First-principles data

## hafnium diarsenide (HfAs2) (Pnma)
r²SCAN results
cell volume V (12 atoms): 225.6 Å³

## Zn3SSe2 (Cmc2_1)
MACE-MPA-0 (machine-learned potential) results
cell volume V (24 atoms): 542.4 Å³

## KTl2F7 (Cmmm)
r²SCAN results
cell volume V (20 atoms): 330.2 Å³

## scandium(III) chloride (ScCl3) (R-3)
r2SCAN+D4 results
cell volume V (hexagonal axes): 625.9 Å³
number of formula units Z: 6

## HfW2Se8 (P-3m1)
LDA results
cell volume V (11 atoms): 296.9 Å³

## SrAg (R-3m)
PET-MAD-S 1.6 (machine-learned potential) results
cell volume V (hexagonal axes): 447.0 Å³
number of formula units Z: 6

## indium antimony telluride (In3SbTe2) (I4/mmm)
r2SCAN+rVV10 results
cell volume V: 346.0 Å³
number of atoms in the cell: 12
volume per atom: 28.83 Å³

## Rb2ZnCl2Br2 (I4/mmm)
LDA results
cell volume V: 389.8 Å³
number of atoms in the cell: 14

## Cr2Si5O12 (C2/m)
r2SCAN+U results
cell volume V (76 atoms): 1096 Å³

## YTaO4 (P4/nbm)
HSE06 results
cell volume V: 144.9 Å³
number of atoms in the cell: 12

## LaAlS3 (I-4m2)
PBE results
cell volume V: 262.8 Å³
number of formula units Z: 2

## Nb5Ge3 (I4/mcm)
HSE06 results
cell volume V: 530.9 Å³
number of atoms in the cell: 32
volume per atom: 16.59 Å³

## In3PAs2 (Imm2)
SevenNet-0 (machine-learned potential) results
cell volume V (Z = 2): 340.1 Å³

## SiGa (I-4m2)
r²SCAN results
cell volume V (Z = 2): 67.25 Å³
volume per atom: 16.81 Å³

## TlBa2PaO6 (P2_1/c)
r²SCAN results
cell volume V: 333.0 Å³
number of formula units Z: 2
volume per atom: 16.65 Å³

## Mn2CoPt8 (C2/m)
r²SCAN results
cell volume V: 326.3 Å³
number of formula units Z: 2